Calculated properties

formula & space group & functional & remark & magnetic moment per formula unit [μB] \\
\hline
OsFe$_3$B$_4$ & Pm & PBE & another spin order may be lower & 4.43 \\